Simulation summary

According to r²SCAN, a (201)-oriented B10 Ni1 Th2 surface (space group #55) (terminated by 2 B, with B beneath) has a surface formation energy of 1.74 J m⁻². According to r²SCAN, a (001)-oriented Bi2 Ga1 In6 surface (space group #12) (7.9 Å film) has a surface formation energy of 0.29 J m⁻². According to r²SCAN, a (211)-oriented Co1 Ir7 surface (space group #225) has a surface formation energy of 2.93 J m⁻². According to r2SCAN+rVV10, a (110)-oriented Al1 Ge1 Ni1 surface (space group #216) (3.9 Å film) has a surface formation energy of 1.63 J m⁻².